Computed values

Task: estimate the r2SCAN result for orthorhombic Al₆Cu₅Ir (Immm, no. 71).
Answer: Im ε_inter at ħω = 0.5 eV 48, Im ε_inter at ħω = 0.75 eV 36, Im ε_inter at ħω = 1 eV 36, Im ε_inter at ħω = 1.25 eV 35, Im ε_inter at ħω = 1.5 eV 33 and Im ε_inter at ħω = 2 eV 28

Task: estimate the r2SCAN result for V2Cr3Ge (P63/mmc).
Answer: Im ε_inter at ħω = 3 eV 24 and Im ε_inter at ħω = 5 eV 9.0

Q: What does r2SCAN give for YAg2SnS4 (P2/m)?
A: The Im ε_inter at ħω = 0.5 eV is 0.00, the Im ε_inter at ħω = 0.75 eV is 0.01, the Im ε_inter at ħω = 1 eV is 0.63, the Im ε_inter at ħω = 1.25 eV is 1.4, the Im ε_inter at ħω = 1.5 eV is 1.8 and the Im ε_inter at ħω = 2 eV is 7.5.

Task: estimate the r²SCAN+rVV10 result for monoclinic NiNb₂S₆ (C2/m, no. 12).
Answer: Im ε_inter at ħω = 0.5 eV 2.6, Im ε_inter at ħω = 0.75 eV 4.9, Im ε_inter at ħω = 1 eV 3.5, Im ε_inter at ħω = 1.25 eV 6.3, Im ε_inter at ħω = 1.5 eV 4.5 and Im ε_inter at ħω = 2 eV 7.8

Task: estimate the r2SCAN result for rhombohedral Ga₄PtPd₂Ba (R-3m, no. 166).
Answer: Im ε_inter at ħω = 0.5 eV 35, Im ε_inter at ħω = 0.75 eV 44, Im ε_inter at ħω = 1 eV 32, Im ε_inter at ħω = 1.25 eV 23, Im ε_inter at ħω = 1.5 eV 18 and Im ε_inter at ħω = 2 eV 14

Task: estimate the r2SCAN result for trigonal Ga₂In₂Ag₄Mg₃ (P-3m1, no. 164).
Answer: Im ε_inter at ħω = 3 eV 10 and Im ε_inter at ħω = 5 eV 1.9

Q: What does r2SCAN give for orthorhombic Zr₃Mg (Pmmn, no. 59)?
A: The Im ε_inter at ħω = 3 eV is 16 and the Im ε_inter at ħω = 5 eV is 5.7.

Q: What does r2SCAN give for CaMgAg4Ga2 (R-3m)?
A: The Im ε_inter at ħω = 3 eV is 13 and the Im ε_inter at ħω = 5 eV is 3.6.

Task: estimate the r2SCAN result for orthorhombic Zn₆CuPt₅ (Cmmm, no. 65).
Answer: Im ε_inter at ħω = 0.5 eV 44, Im ε_inter at ħω = 0.75 eV 25, Im ε_inter at ħω = 1 eV 23, Im ε_inter at ħω = 1.25 eV 18, Im ε_inter at ħω = 1.5 eV 14 and Im ε_inter at ħω = 2 eV 12

Task: estimate the r2SCAN result for orthorhombic GaY₃C (Imma, no. 74).
Answer: Im ε_inter at ħω = 0.5 eV 18, Im ε_inter at ħω = 0.75 eV 17, Im ε_inter at ħω = 1 eV 18, Im ε_inter at ħω = 1.25 eV 20, Im ε_inter at ħω = 1.5 eV 20 and Im ε_inter at ħω = 2 eV 16

Task: estimate the r2SCAN result for triclinic PdNb₂Ta₇ (P-1, no. 2).
Answer: Im ε_inter at ħω = 0.5 eV 142, Im ε_inter at ħω = 0.75 eV 83, Im ε_inter at ħω = 1 eV 49, Im ε_inter at ħω = 1.25 eV 35, Im ε_inter at ħω = 1.5 eV 27 and Im ε_inter at ħω = 2 eV 18

Task: estimate the r2SCAN result for monoclinic RhZrP (P2₁/m, no. 11).
Answer: Im ε_inter at ħω = 0.5 eV 26, Im ε_inter at ħω = 0.75 eV 22, Im ε_inter at ħω = 1 eV 20, Im ε_inter at ħω = 1.25 eV 19, Im ε_inter at ħω = 1.5 eV 20 and Im ε_inter at ħω = 2 eV 24

Q: What does r²SCAN+rVV10 give for rhombohedral Y₈Ge₃AsTe₄ (R-3m, no. 166)?
A: The Im ε_inter at ħω = 3 eV is 8.6 and the Im ε_inter at ħω = 5 eV is 10.

Task: estimate the r2SCAN result for monoclinic RhLaSi (P2₁/c, no. 14).
Answer: Im ε_inter at ħω = 0.5 eV 41, Im ε_inter at ħω = 0.75 eV 28, Im ε_inter at ħω = 1 eV 29, Im ε_inter at ħω = 1.25 eV 24, Im ε_inter at ħω = 1.5 eV 22 and Im ε_inter at ħω = 2 eV 21

Task: estimate the r2SCAN result for Sc11Ir4Al9 (Cmmm).
Answer: Im ε_inter at ħω = 0.5 eV 83, Im ε_inter at ħω = 0.75 eV 54, Im ε_inter at ħω = 1 eV 39, Im ε_inter at ħω = 1.25 eV 28, Im ε_inter at ħω = 1.5 eV 23 and Im ε_inter at ħω = 2 eV 18

Q: What does r2SCAN give for cubic InCo₄Ti (F-43m, no. 216)?
A: The Im ε_inter at ħω = 0.5 eV is 64, the Im ε_inter at ħω = 0.75 eV is 47, the Im ε_inter at ħω = 1 eV is 52, the Im ε_inter at ħω = 1.25 eV is 52, the Im ε_inter at ħω = 1.5 eV is 34 and the Im ε_inter at ħω = 2 eV is 26.